## NiPtO3 [R-3, rhombohedral]
MACE-MPA-0 (machine-learned potential) results
unit-cell volume (hexagonal axes, 30 atoms): 329.9 Å³

## Co3Pd3In2Sn2 [Pmm2]
GGA-PBEsol results
unit cell volume: 168.5 Å³
number of formula units Z: 1

## MgZnO2 [P3m1, trigonal]
CHGNet 0.3.0 (machine-learned potential) results
unit cell volume: 98.73 Å³
number of atoms in the cell: 8

## ZnS2O5 [Pbcn, orthorhombic]
r²SCAN results
cell volume (Z = 4): 399.3 Å³

## CdGaAsS [R3m]
GGA-PBEsol results
cell volume V (hexagonal axes, 12 atoms): 282.8 Å³

## TaSiCSn [Pmm2, orthorhombic]
PET-OMat-S (machine-learned potential) results
volume of the conventional unit cell: 68.35 Å³
number of atoms in the cell: 4
volume per atom: 17.09 Å³

## Hg2Ge2Sb3P [C2]
r2SCAN+rVV10 results
unit cell volume: 456.3 Å³
number of formula units Z: 2

## Ba3GaO [Pm-3m, cubic]
WC results
cell volume V: 153.8 Å³
number of atoms in the cell: 5

## NbVCO [R3m, rhombohedral]
MACE-MPA-0 (machine-learned potential) results
remark: doubtful: it relaxed to a cell whose proportions differ from the given one's by over 8%
volume of the conventional unit cell (hexagonal axes): 151.1 Å³
number of atoms in the cell: 12
volume per atom: 12.59 Å³

## HfSb [P213]
GGA-PBEsol results
cell volume V: 172.1 Å³
number of atoms in the cell: 8
volume per atom: 21.51 Å³

## MgO [F-43m]
SevenNet-0 (machine-learned potential) results
unit cell volume (Z = 4): 98.53 Å³

## MgPt2 [Fd-3m, cubic]
MACE-MPA-0 (machine-learned potential) results
unit-cell volume (24 atoms): 414.5 Å³
volume per atom: 17.27 Å³

## NiCuAl2 [P4/mmm]
GGA-PBEsol results
unit cell volume: 48.96 Å³
number of formula units Z: 1

## LuB6 [Pm-3m]
r²SCAN results
volume of the conventional unit cell: 67.27 Å³
number of atoms in the cell: 7
volume per atom: 9.610 Å³

## PdPt15Si24 [P3m1]
r²SCAN results
unit cell volume (40 atoms): 635.6 Å³
volume per atom: 15.89 Å³

## ZnCdSn2As2P2 [P1, triclinic]
optB88-vdW results
cell volume: 213.3 Å³
number of formula units Z: 1

## Ge3Si5 [Cmm2, orthorhombic]
r²SCAN results
conventional cell volume: 336.2 Å³
number of atoms in the cell: 16

## Al5B2N7 [R3m, rhombohedral]
PET-OMAD-S (machine-learned potential) results
conventional cell volume (hexagonal axes, Z = 3): 386.4 Å³

## In4P2AsSb [C2]
PET-OMat-S (machine-learned potential) results
unit cell volume: 947.3 Å³
number of atoms in the cell: 32

## PbSnTe2 [P4/mmm, tetragonal]
MS1 results
unit cell volume: 131.3 Å³
number of formula units Z: 1

## NaCa2Sb3O10 [P4/mmm, tetragonal]
r²SCAN results
unit-cell volume: 221.0 Å³
number of atoms in the cell: 16

## MgCdZnSe3 [P63mc, hexagonal]
HSE results
unit cell volume (Z = 2): 313.5 Å³
volume per atom: 26.12 Å³

## Al
BEEF-vdW results
unit cell volume: 65.08 Å³
number of atoms in the cell: 4

## CsK2Sc(PO4)2 [P-3m1]
r²SCAN results
conventional cell volume (Z = 1): 206.2 Å³